Computed values

The In-Mg pair (In_{Hf}–Mg_{Hf}) in baddeleyite-type hafnium(IV) oxide was studied in HSE, where its complex binding energy for EF at midgap (> 0 is attractive) equals -0.33 eV and its complex binding energy for EF at the CBM (> 0 is attractive) equals -0.33 eV. Within PBE0, the C-Na pair (C_{O}–Na_{i}) in low quartz (silicon(IV) oxide) (remark: C_O–Na_i(+2) may not be converged) is found to have a complex binding energy for C_{O}^+ + Na_{i}^+ → (C_{O}-Na_{i})^2+ (> 0 is attractive) of -0.27 eV. Within PBE0, the F-Si pair (F_{O}–Si_{Hf}) in ordered Hf0.5Zr0.5O2 (Pc) (long-range-ordered alloy) is found to have a complex binding energy for F_{O}^+ + Si_{Hf}^0 → (F_{O}-Si_{Hf})^+ (> 0 is attractive) of 0.81 eV. Within PBE0, the Al-vacancy pair (Al_{Y}–V_{O}) in bixbyite yttrium sesquioxide is found to have a complex binding energy for Al_{Y}^0 + V_{O}^2+ → (Al_{Y}-V_{O})^2+ (> 0 is attractive) of 1.18 eV, a complex binding energy for Al_{Y}^0 + V_{O}^+ → (Al_{Y}-V_{O})^+ (> 0 is attractive) of 0.67 eV, a complex binding energy for Al_{Y}^0 + V_{O}^0 → (Al_{Y}-V_{O})^0 (> 0 is attractive) of 0.41 eV, a complex binding energy for Al_{Y}^- + V_{O}^0 → (Al_{Y}-V_{O})^- (> 0 is attractive) of 0.57 eV and a complex binding energy for Al_{Y}^- + V_{O}^- → (Al_{Y}-V_{O})^2- (> 0 is attractive) of 0.64 eV. The Ge-Mg pair (Ge_{Si}–Mg_{Si}) in beta-trisilicon tetranitride (P63/m) was studied in PBE0 (remark: Ge_Si–Mg_Si(-4) has rearranged away from the named sites; some electrons of Ge_Si–Mg_Si(-4) may be the host's own; Ge_Si–Mg_Si(-4) may not be converged), where its complex binding energy for Ge_{Si}^2- + Mg_{Si}^2- → (Ge_{Si}-Mg_{Si})^4- (> 0 is attractive) equals -1.33 eV. The Ca-vacancy pair (Ca_{Al}–V_{Al}) in sapphire (aluminum(III) oxide) was studied in r²SCAN (remark: Ca_Al–v_Al(+1) can rearrange into a lower defect; a lower state of Ca_Al–v_Al(+1) may be missing; Ca_Al–v_Al can rearrange into a lower defect; the host may rearrange around v_Al(+1); v_Al can rearrange into a lower defect), where its complex binding energy for Ca_{Al}^0 + V_{Al}^+ → (Ca_{Al}-V_{Al})^+ (> 0 is attractive) equals 1.44 eV. Within HSE, Mn on Ga's site next to a vacancy of N in wurtzite GaN (P63mc) is found to have a complex binding energy for Mn_{Ga}^2+ + V_{N}^+ → (Mn_{Ga}-V_{N})^3+ (> 0 is attractive) of 0.20 eV, a complex binding energy for Mn_{Ga}^+ + V_{N}^+ → (Mn_{Ga}-V_{N})^2+ (> 0 is attractive) of 0.26 eV, a complex binding energy for Mn_{Ga}^0 + V_{N}^+ → (Mn_{Ga}-V_{N})^+ (> 0 is attractive) of 0.49 eV, a complex binding energy for Mn_{Ga}^- + V_{N}^+ → (Mn_{Ga}-V_{N})^0 (> 0 is attractive) of 1.26 eV and a complex binding energy for Mn_{Ga}^- + V_{N}^0 → (Mn_{Ga}-V_{N})^- (> 0 is attractive) of 1.27 eV. The Si-vacancy pair (Si_{Al}–V_{N}) in aluminium nitride was studied in HSE, where its complex binding energy for EF at midgap (> 0 is attractive) equals -0.92 eV and its complex binding energy for neutral pair from neutral constituents (> 0 is attractive) equals 2.05 eV. The Be-Li pair (Be_{Ga}–Li_{Ga}) in β-gallium sesquioxide was studied in r²SCAN (remark: the host may rearrange around Be_Ga–Li_Ga(+2)), where its complex binding energy for Be_{Ga}^+ + Li_{Ga}^+ → (Be_{Ga}-Li_{Ga})^2+ (> 0 is attractive) equals 0.07 eV. Within HSE, the Ge-N pair (Ge_{La}–N_{O}) in A-lanthanum sesquioxide (remark: the host may rearrange around Ge_La–N_O(-2)) is found to have a complex binding energy for Ge_{La}^- + N_{O}^- → (Ge_{La}-N_{O})^2- (> 0 is attractive) of 0.52 eV. Within HSE, the Mg-Mg pair (Mg_{Cu}–Mg_{Cu}) in cuprite red copper oxide (remark: the host may rearrange around Mg_Cu–Mg_Cu(0)) is found to have a complex binding energy for Mg_{Cu}^0 + Mg_{Cu}^0 → (Mg_{Cu}-Mg_{Cu})^0 (> 0 is attractive) of 1.86 eV. Within HSE, the Al-N pair (Al_{Zr}–N_{O}) in monoclinic zirconium(IV) oxide (P21/c) is found to have a complex binding energy for EF at midgap (> 0 is attractive) of -0.31 eV and a complex binding energy for EF at the CBM (> 0 is attractive) of -0.31 eV. The O-vacancy pair (O_{F}–V_{Ca}) in cubic calcium difluoride (Fm-3m) was studied in r²SCAN (remark: O_F–v_Ca(+1) can rearrange into a lower defect; the host may rearrange around O_F–v_Ca(+1); O_F–v_Ca can rearrange into a lower defect; the host may rearrange around O_F(+1); the host may rearrange around v_Ca(0)), where its complex binding energy for O_{F}^+ + V_{Ca}^0 → (O_{F}-V_{Ca})^+ (> 0 is attractive) equals 3.09 eV. The N-Re pair (N_{Se}–Re_{W}) in 2H-tungsten(IV) selenide was studied in r²SCAN (remark: the donor level of Re_W is probably too deep), where its complex binding energy for N_{Se}^- + Re_{W}^+ → (N_{Se}-Re_{W})^0 (> 0 is attractive) equals 0.32 eV. Sn on Ge's site next to interstitial H in zinc-blende SiGe (F-43m) (an ordered alloy) was studied in HSE (remark: Sn_Ge–H_i(+1) can rearrange into a lower defect; Sn_Ge(0) can rearrange into a lower defect), where its complex binding energy for EF at the VBM (> 0 is attractive) equals 0.02 eV. The Te-H pair (Te_{P}–H_{i}) in gallium monophosphide was studied in HSE, where its complex binding energy for EF at midgap (> 0 is attractive) equals 0.55 eV, its complex binding energy for EF at the CBM (> 0 is attractive) equals 0.90 eV and its complex binding energy for neutral pair from neutral constituents (> 0 is attractive) equals 2.18 eV. The Al-H pair (Al_{Zn}–H_{i}) in zinc monoselenide was studied in r²SCAN, where its complex binding energy for Al_{Zn}^+ + H_{i}^+ → (Al_{Zn}-H_{i})^2+ (> 0 is attractive) equals -0.48 eV and its complex binding energy for Al_{Zn}^+ + H_{i}^- → (Al_{Zn}-H_{i})^0 (> 0 is attractive) equals 0.99 eV. Within HSE, the Li-S pair (Li_{Zn}–S_{O}) in zinc monoxide (remark: Li_Zn probably holds its hole too weakly here) is found to have a complex binding energy for Li_{Zn}^- + S_{O}^0 → (Li_{Zn}-S_{O})^- (> 0 is attractive) of 0.04 eV. Within HSE, the N-vacancy pair (N_{O}–V_{In}) in monoclinic indium gallium zinc oxide (P2/m) (long-range-ordered alloy) (remark: N_O–v_In(+4) may not be converged; N_O(+5) may not be converged; the host may rearrange around v_In(0)) is found to have a complex binding energy for EF at the VBM (> 0 is attractive) of 5.27 eV. The C-C pair (C_{i}–C_{i}) in diamond (carbon) was studied in HSE, where its complex binding energy for EF at the VBM (> 0 is attractive) equals 5.13 eV, its complex binding energy for EF at midgap (> 0 is attractive) equals 7.01 eV, its complex binding energy for EF at the CBM (> 0 is attractive) equals 5.31 eV and its complex binding energy for neutral pair from neutral constituents (> 0 is attractive) equals 7.01 eV. Within r²SCAN, the Hf-vacancy pair (Hf_{Ge}–V_{Ge}) in α-quartz germanium(IV) oxide (P3121) (remark: Hf_Ge–v_Ge(-4) may not be converged; v_Ge(-4) may not be converged; v_Ge can rearrange into a lower defect) is found to have a complex binding energy for Hf_{Ge}^0 + V_{Ge}^4- → (Hf_{Ge}-V_{Ge})^4- (> 0 is attractive) of 1.40 eV. An oxygen divacancy (V_{O}–V_{O}) in rutile (titanium(IV) oxide) was studied in r²SCAN (remark: sensitive to the host's soft mode; v_O–v_O(+4) may not be converged), where its complex binding energy for V_{O}^2+ + V_{O}^2+ → (V_{O}-V_{O})^4+ (> 0 is attractive) equals 0.07 eV.